DFT results

crystal & symmetry & system & method & result \\
\hline
MgZnTe2 & Pmn21 & at 300 K & r²SCAN+rVV10 & frequency below which heat is carried in 100 nm grains (50%) 49 cm-1; frequency below which heat is carried in 100 nm grains (90%) 89 cm-1 \\
orthorhombic La$_2$Ni$_3$ & #71 & - & DFT (r2SCAN) & electrons per atom (filled shells, La 5d) 2.5; band centre from the Fermi level (filled shells, La 5d) -2.32 eV; electrons per atom (filled shells, La 4f) 0.2; band centre from the Fermi level (filled shells, La 4f) -1.70 eV; electrons per atom (filled shells, Ni 3d) 8.8; band centre from the Fermi level (filled shells, Ni 3d) -1.87 eV \\
Cs2Li2ThO4 & C2/m & - & hybrid DFT (HSE06) & electron effective mass 0.58 m_e \\
CdO(100) on top of Ca$_2$SnO$_4$(101) & - & - & r²SCAN+rVV10 & work of separation 1.03 J/m²; shortest distance across 2.24 Å; interface dipole 0.184 eV \\
orthorhombic CoInMn$_2$ & #44 & (001) surface plane, outermost layer In, subsurface Mn & DFT (r2SCAN) & work function 4.39 eV \\
monoclinic InLi$_6$Tl$_3$ & #11 & - & DFT (r2SCAN) & interband ε2 (0.5 eV) 104; interband ε2 (0.75 eV) 80; interband ε2 (1 eV) 53; interband ε2 (1.25 eV) 39; interband ε2 (1.5 eV) 35; interband ε2 (2 eV) 17 \\
tetragonal CuNa$_2$PS$_4$ & #82 & - & DFT (r2SCAN) & energy above hull 24 meV/atom; cohesive energy 3.46 eV/atom; density 2.67 g/cm³ \\
orthorhombic AlGaO$_3$ & #33 & - & DFT (r2SCAN) & elastic constant (C11) 396 GPa; elastic constant (C12) 167 GPa; elastic constant (C13) 135 GPa; elastic constant (C22) 323 GPa; elastic constant (C23) 130 GPa; elastic constant (C33) 328 GPa \\
La4Rh2Cu & Cm & - & DFT (r2SCAN) & states at the Fermi level 0.74 per eV per atom \\
monoclinic AsBi$_3$Se$_2$ & #15 & (010) surface plane, 6.9 Å thin film & hybrid DFT (HSE06) & work function 4.22 eV \\
orthorhombic FePt$_3$V$_2$ & #65 & - & DFT (r2SCAN) & elastic constant (C11) 306 GPa; elastic constant (C12) 185 GPa; elastic constant (C13) 146 GPa; elastic constant (C22) 288 GPa; elastic constant (C23) 148 GPa; elastic constant (C33) 363 GPa \\
Li3LaBi2S6 & C2/m & - & r²SCAN+SOC & valence spin splitting 0.00 meV; valence spin splitting coefficient α 0.00 eV Å; conduction spin splitting 0.00 meV; conduction spin splitting coefficient α 0.00 eV Å \\